Computed values

| Crystal | Symmetry | Case | Method | Result |
|---|---|---|---|---|
| cubic SnCa₂ | Fm3̄m | -1% axial strain in the [001] direction | PET-OMat-S+D3(BJ) (machine-learned potential) | ΔE vs. the undeformed cell 0.645 meV per atom; σ (uniaxial, tension positive) -0.601 GPa |
| CdCuAgSiS₄ | I4̄ | missing sulfur atom | HSE06 hybrid DFT | (+2/0) thermodynamic transition level above the valence band edge 0.42 eV; (+2/0) thermodynamic transition level below the conduction band edge 1.70 eV; (0/−1) thermodynamic transition level above the valence band edge 1.97 eV; (0/−1) thermodynamic transition level below the conduction band edge 0.15 eV |
| FeLiNaCl₅ | C2/c | - | r2SCAN+U+rVV10 shifted to the HSE06 gap | E_onset (direct absorption, α = 1/μm) 2.94 eV; calculated offset of the absorption onset above the band gap 0.09 eV; E_onset (direct absorption, α = 10/μm) 3.06 eV; linear absorption coefficient (direct transitions, 589 nm) 0.00 per μm; η_max of an ideal 0.5 μm thick solar cell (direct transitions only) 5.3 % |
| Pt₄Pr₃ | R3̄ | - | r2SCAN meta-GGA | reflectivity for light of wavelength 450 nm 49 %; reflectivity for light of wavelength 550 nm 51 %; reflectivity for light of wavelength 633 nm 55 %; reflectivity for light of wavelength 650 nm 55 % |